## Ni2O6SbSc in R3
GW (G0W0@r²SCAN) results
calculated lowest direct bandgap: 3.94 eV
calculated SOC-corrected band gap: 3.91 eV
QP weight at the VBM: 0.70
QP renormalization factor Z_CBM: 0.81

## C9H12N2O3S in P-1
r²SCAN+rVV10 results
calculated lowest direct bandgap: 3.11 eV

## Cl6Cu2K2Mg in C2/m
DFT-HSE06 results
calculated lowest direct bandgap: 3.75 eV
calculated SOC-corrected band gap: 3.73 eV

## InAl2P3 in Cmc21
DFT-HSE06 results
calculated lowest direct bandgap: 2.73 eV

## C18H24F12N8NiP2 in P-1
DFT-HSE06 results
calculated lowest direct bandgap: 4.28 eV
calculated SOC-corrected band gap: 4.25 eV

## As2BRb3 in C2/c
DFT-HSE06 results
calculated lowest direct bandgap: 2.39 eV
calculated SOC-corrected band gap: 2.06 eV

## AgCa3F20Hf3 in P63/m
DFT-HSE06 results
calculated lowest direct bandgap: 2.84 eV

## SrCu2S2 in I41/amd
DFT-r2SCAN results
calculated lowest direct bandgap: 2.12 eV

## AsIn, after r2SCAN+rVV10 structural relaxation
CAM-B3LYP results
calculated lowest direct bandgap: 2.41 eV
measured: band gap = 0.36 eV (cubic, 300 K)

## N2S2Te in C2/m
DFT-HSE06 results
calculated lowest direct bandgap: 1.80 eV
calculated SOC-corrected band gap: 0.98 eV
calculated lowest direct energy gap with spin–orbit effects: 1.70 eV

## Cl2FeHg in C2/m
DFT-HSE06 results
calculated lowest direct bandgap: 1.43 eV
calculated SOC-corrected band gap: 0.82 eV

## CuC10N2H8Br4 in P-1
DFT-HSE06 results
calculated lowest direct bandgap: 3.19 eV

## F2O4SeSr2 in C2/c
DFT-HSE06 results
calculated lowest direct bandgap: 6.48 eV
calculated SOC-corrected band gap: 6.17 eV

## orthorhombic RuTe2
DFT-HSE06 results
calculated lowest direct bandgap: 1.71 eV

## Ag5Br2PS4 in Amm2
DFT-HSE06 results
calculated lowest direct bandgap: 2.74 eV
calculated SOC-corrected band gap: 2.43 eV

## ClLiSZn in R3m
DFT-HSE06 results
calculated lowest direct bandgap: 3.98 eV